First-principles data

Formula	Symmetry	Case	Theory	Remark	Defect formation enthalpy with the Fermi energy at midgap [eV]
Na2PbI4 (sodium lead iodide)	Cmmm	substitutional Li on the Pb site (Li_Pb), Δμ at the growth limit of lowest defect ΔHf	r2SCAN+rVV10 with HSE06 band edges	further charges may be stable	0.49
LaAs2 (lanthanum arsenide)	P2_1/c	substitutional P on the As site (P_As), Wyckoff 4e, fractional coordinates (0.46, 0.15, 0.67), defect formation energy minimized over allowed chemical potentials	r2SCAN+rVV10 with HSE06 band edges	-	0.09
Sr5Mo2N7 (strontium molybdenum nitride)	P-1	substitutional Si on the N site (Si_N), most favourable growth environment for this defect, position 2i, (x, y, z) = (0.03, 0.55, 0.82)	r2SCAN with HSE06 band edges	-	2.70
chalcopyrite AgInS2	-	substitutional Fe on the In site (Fe_In), Δμ at the growth limit of lowest defect ΔHf	r2SCAN with HSE06 band edges	-	0.32
K2NiF4-type Ca2SiO4	I4/mmm	Si vacancy, in the growth that favours it most	r2SCAN with HSE06 band edges	-	-0.36
half-Heusler CoHfSb	F-43m	Sb vacancy (V_Sb), Δμ at the growth limit of lowest defect ΔHf	r2SCAN with HSE06 band edges	-	4.78
In2O6Te	P321	interstitial O (O_i), Δμ at the growth limit of lowest defect ΔHf	r2SCAN with HSE06 band edges	-	3.53
C	Fd-3m	interstitial Pd, in the growth that favours it most	r2SCAN with HSE06 band edges	-	22.63
In3GaN4 (indium gallium nitride)	Cm	substitutional Si on the Ga site (Si_Ga), chemical potentials set by the host's decomposition products	r2SCAN with HSE06 band edges	further charges may be stable; Its formation energy is below zero at every Fermi level, so either the crystal takes up this defect in bulk, or a competing phase that would limit it isn't listed	-0.62
As3SbSe6	P2_1/m	interstitial As (As_i), Δμ at the growth limit of lowest defect ΔHf	r2SCAN+rVV10 with HSE06 band edges	further charges may be stable	0.98
Cd3SSe2	Cc	substitutional vanadium on the Cd site, 4a site, fractional coordinates 0, 0.08, 0, growth limit where the defect forms most readily	r2SCAN+rVV10 with HSE06 band edges	-	0.83
BeGeN2	Pna2_1	Ge antisite on the Be site (Ge_Be), chemical potentials set by the host's decomposition products	r2SCAN with HSE06 band edges	further charges may be stable	2.92
Ra2SrSe3	P-3m1	Br on Se's site, site 1b at 0 0 0.5, in the growth that favours it most	r2SCAN+rVV10 with HSE06 band edges	-	-1.28
tetragonal rutile O2Sn	-	interstitial O (O_i), Δμ at the growth limit of lowest defect ΔHf	r2SCAN with HSE06 band edges	-	3.73
Cu2InAlSe4 (copper indium aluminum selenide)	I-42m	Cu vacancy (V_Cu), Δμ at the growth limit of lowest defect ΔHf	r2SCAN with HSE06 band edges	-	-0.03
Br3CLiN2Sr2	Fd-3m	N vacancy (V_N), Δμ at the growth limit of lowest defect ΔHf	r2SCAN with HSE06 band edges	-	-0.10
CaGa2S4	Fddd	interstitial S, in the growth that favours it most	r2SCAN with HSE06 band edges	-	1.09
MgCd2ZnO4 (magnesium cadmium zinc oxide)	Imma	substitutional Ho on the Cd site (Ho_Cd), 4d site at (0.25, 0.25, 0.75), at the chemical potential limit giving the lowest defect formation energy	r2SCAN with HSE06 band edges	further charges may be stable	-0.74
Ba3In2P4 (barium indium phosphide)	C2/c	substitutional Cr on the In site (Cr_In), Δμ at the growth limit of lowest defect ΔHf	r2SCAN+rVV10 with HSE06 band edges	-	0.83
BaMg2P2 (barium magnesium phosphide)	P-3m1	substitutional Cr on the Mg site (Cr_Mg), Δμ at the growth limit of lowest defect ΔHf	r2SCAN+rVV10 with HSE06 band edges	-	0.98
RbAuBr4 (rubidium gold bromide)	P2_1/c	Au vacancy (V_Au), chemical potentials set by the host's decomposition products	r2SCAN+rVV10 with HSE06 band edges	-	1.57
hexagonal-diamond Ge	-	Al at a substitutional site (Al_Ge), Δμ at the growth limit of lowest defect ΔHf	r2SCAN with HSE06 band edges	-	-0.08
BiO8P2Y	I-4m2	substitutional Zr on the Y site (Zr_Y), Δμ at the growth limit of lowest defect ΔHf	r2SCAN with HSE06 band edges	-	0.75
thoreaulite (O6SnTa2)	-	Ta vacancy (V_Ta), Δμ at the growth limit of lowest defect ΔHf	r2SCAN with HSE06 band edges	-	4.00